Computed values

CdI2-type hafnium diselenide by r2SCAN+rVV10 -> unit-cell volume 75.66 Å³, number of atoms in the cell 3
Zr2CN [P63/mmc] by MACE-MPA-0 (machine-learned potential) -> unit-cell volume 102.9 Å³, number of formula units Z 2
InScO₃ [P6₃/mmc, no. 194] by SevenNet-l3i5 (machine-learned potential) -> unit-cell volume 132.7 Å³, number of atoms in the cell 10
ThBi₂ [P4/nmm, no. 129] by PET-OMat-S (machine-learned potential) -> unit-cell volume (6 atoms) 195.3 Å³, volume per atom 32.55 Å³
KMgCrF₆ [R3̄m, no. 166] by r2SCAN+U -> unit-cell volume (hexagonal axes, Z = 6) 719.3 Å³, volume per atom 13.32 Å³
antifluorite magnesium silicide by DFT-PBEsol -> unit-cell volume (Z = 4) 253.0 Å³, volume per atom 21.08 Å³
ScTi₂PdN [I4/mcm, no. 140] by DFT-PBEsol -> unit-cell volume (20 atoms) 283.4 Å³
Y4Pt4Sn3Ge [P-43m] by DFT-r2SCAN -> unit-cell volume (12 atoms) 283.7 Å³, volume per atom 23.64 Å³
LaTa2NbN6 [C2/m] by DFT-r2SCAN -> unit-cell volume 540.0 Å³, number of atoms in the cell 40
InAlPSb [Pmm2, no. 25] by PET-OMat-S (machine-learned potential) -> unit-cell volume 112.0 Å³, number of atoms in the cell 4
SrAg₂S₂ [P3̄m1, no. 164] by PET-MAD-S 1.6 (machine-learned potential) -> unit-cell volume (Z = 1) 112.1 Å³
Sr₂Pt₄ZnGe₃ [P4̄m2, no. 115] by DFT-r2SCAN -> unit-cell volume 196.1 Å³, number of formula units Z 1
La₄O₄(PO₄)Cl [Pmn2₁, no. 31] by DFT-r2SCAN -> unit-cell volume (28 atoms) 460.9 Å³
orthorhombic platinum monogermanide by DFT-r2SCAN -> unit-cell volume 131.3 Å³, number of atoms in the cell 8
Hg₄Se₂STe [Amm2, no. 38] by BEEF-vdW -> unit-cell volume 519.5 Å³, number of atoms in the cell 16
CaF2-type nickel disilicide by LAK -> unit-cell volume 159.4 Å³, number of atoms in the cell 12